CsEuHgTe3 in #63
functional: r2SCAN+rVV10
volume: 37.8 A^3/atom

K9Y3Si12O32F2 in #2
functional: r2SCAN
second-order elastic constant C44: 43.5 GPa
second-order elastic constant C55: 25.1 GPa
second-order elastic constant C66: 33.5 GPa
second-order elastic constant C14: 3.7 GPa
second-order elastic constant C15: -0.3 GPa
second-order elastic constant C16: 1.8 GPa

Rb2MnS2 in #72, T/K = 300
functional: r2SCAN+rVV10
κph ∥ a: 1.2 W/m-K
lattice thermal conductivity along the b axis: 0.79 W/m-K
lattice thermal conductivity along the c axis: 2.3 W/m-K

Mg5ZnO6 in #164
functional: PBEsol
frequency of the lowest Γ-point optical mode (negative values denote imaginary frequencies): 98.27 cm-1
mean phonon thermal conductivity κph at a temperature of 300 K: 13.79 W/m-K
basal-plane (⊥ c) lattice thermal conductivity at T = 300 K: 16.70 W/m-K
lattice thermal conductivity κL along c at 300 K: 7.979 W/m-K
lattice thermal conductivity (κxx + κyy + κzz)/3 at 300 K with one isotope per element: 14.54 W/m-K